First-principles data

Compound & Space group & Method & Range-separation parameter of the model dielectric function [Å⁻¹] \\
\hline
zinc blende GaP & F-43m & a fit to the RPA's screening (on r²SCAN's bands) & 1.24 \\